Simulation summary

At the r²SCAN level, U4As3N4 in Amm2 shows a formation energy per atom of -1.45 eV/atom.
According to r²SCANh, RbHg2F6 in P4/m has a formation energy per atom of -1.77 eV/atom.